Calculated properties

Q: What does rVV10 give for PbBrI in P21/m?
A: The cell volume is 239.0 Å³, the number of atoms in the cell is 6 and the volume per atom is 39.83 Å³.

Task: estimate the r2SCAN+rVV10 result for Y2TiSnO6 in P21/m.
Answer: cell volume 557.2 Å³ and number of atoms in the cell 40

Q: What does r²SCAN give for NbCo2Pb in Fm-3m?
A: The cell volume is 244.6 Å³ and the number of atoms in the cell is 16.

Q: What does r2SCAN+rVV10 give for CoInAl2 in Cmcm?
A: The cell volume (16 atoms) is 252.1 Å³ and the volume per atom is 15.76 Å³.

Task: estimate the r2SCAN+rVV10 result for HfCuSi2 in P4/nmm.
Answer: cell volume (8 atoms) 119.5 Å³

Task: estimate the r²SCAN result for HfTi2Au6 in C2/m.
Answer: cell volume 316.8 Å³ and number of atoms in the cell 18

Task: estimate the r²SCAN result for NiPdZn5 in P4/mmm.
Answer: cell volume 99.47 Å³ and number of atoms in the cell 7

Q: What does HSE06 give for YPS in P4/nmm?
A: The cell volume (Z = 2) is 114.8 Å³.

Q: What does PBE give for Tb3Co6Sn5 in Immm?
A: The cell volume (Z = 2) is 518.3 Å³ and the volume per atom is 18.51 Å³.

Task: estimate the r²SCAN result for CuMnVO4 in Cmcm.
Answer: cell volume 318.9 Å³ and number of formula units Z 4

Q: What does r²SCAN give for BaMg2Sn2 in P4/nmm?
A: The cell volume is 588.4 Å³ and the number of atoms in the cell is 20.

Q: What does SevenNet-0 (machine-learned potential) give for Ce2N2Cl5 in Cmmm?
A: The cell volume is 537.6 Å³, the number of atoms in the cell is 18 and the volume per atom is 29.87 Å³.